- Mg$_{2}$PtSi (P6$_{3}$/mmc, hexagonal): DFT (r2SCAN) crystal density 6.70 g/cm³, ΔE vs. competing phases -12 meV atom⁻¹, atomisation energy per atom 4.11 eV per atom, total DOS at the Fermi energy 0.20 per eV per atom
- Li$_{3}$MgSc$_{4}$Pt$_{4}$ (P$\bar{1}$, triclinic): DFT (r2SCAN) crystal density 7.986 g/cm³, average nearest-neighbour interatomic distance 2.669 angstrom, lattice parameter a 5.129 angstrom, unit-cell edge length b 6.767 angstrom, cell length c 6.770 angstrom, mean Mg–neighbor distance (12 nearest neighbors) 2.913 angstrom